First-principles data

Q: What does PBEsol+SOC give for EuLaPo<sub>2</sub> in #123 (remark: another spin order may be lower)?
A: The total magnetic moment is 6.98 μB/formula unit.

Task: estimate the B3LYP result for Zr<sub>8</sub>MgPb<sub>7</sub>O<sub>24</sub> in #1.
Answer: magnetic moment 0.00 μB/formula unit

Q: What does r2SCAN+U give for Cs<sub>2</sub>MnAsO<sub>7</sub>C in #11?
A: The M<sub>tot</sub> is 0.00 μB per formula unit.

Task: estimate the PBE result for MoCa<sub>3</sub>N<sub>4</sub> in #121.
Answer: M<sub>tot</sub> 0.00 μB per formula unit

Task: estimate the r2SCAN+rVV10 result for OsK<sub>2</sub>NCl<sub>5</sub> in #62.
Answer: total magnetic moment per formula unit 0.00 Bohr magnetons

Task: estimate the r2SCAN+rVV10 result for CrLiK<sub>2</sub>I<sub>6</sub> in #12 (remark: the magnetic order is undecided).
Answer: M<sub>tot</sub> 3.07 μB per formula unit

Task: estimate the HISS result for MgSc5Mn3Ni3 in Imm2 (remark: another spin order may be lower).
Answer: magnetic moment 10.00 μB/formula unit

Task: estimate the r²SCAN result for SnHgSrBa in #216.
Answer: magnetic moment 0.00 μB/formula unit

Q: What does rSCAN give for BaSrTiMnO6 in Pmmm (remark: another spin order may be lower)?
A: The net moment per formula unit is 3.00 μB.

Q: What does SCAN give for AgCs<sub>2</sub>F<sub>4</sub> in #64?
A: The net magnetic moment is 1.00 μB/formula unit.

Q: What does HSE06 give for pyrochlore Hf<sub>2</sub>Y<sub>2</sub>O<sub>7</sub> in #227?
A: The net moment is 0.00 μB/formula unit.

Q: What does r²SCAN give for MgAg<sub>2</sub>SiTe<sub>4</sub> in #31?
A: The net magnetic moment is 0.00 μB per formula unit.